Simulation summary

* monoclinic AsBi2SbSe2Te4 (Pm): r2SCAN+rVV10 energy of mixing from BiSbSeTe2 and BiAsSeTe2 in the P2/m structure -0.568 meV/atom